DFT results

Q: What does r2SCAN with HSE06 band edges give for a native oxygen interstitial (O_i) in A-type Dy2O3 (growth conditions most conducive to defect formation)?
A: The defect formation energy ΔH_D,q (q = +2, E_F = E_V) is 1.70 eV, the defect formation energy ΔH_D,q (q = 0, E_F = E_V) is 1.66 eV and the defect formation energy ΔH_D,q (q = -2, E_F = E_V) is 6.66 eV.

Task: estimate the r2SCAN+rVV10 with HSE06 band edges result for the hydrogen interstitial (H_i) in rhombohedral HfS2 (R-3m, No. 166) (growth conditions most conducive to defect formation) (remark: further charges may be stable).
Answer: defect formation energy ΔH_D,q (q = +1, E_F = E_V) -0.08 eV and defect formation energy ΔH_D,q (q = -1, E_F = E_V) 3.50 eV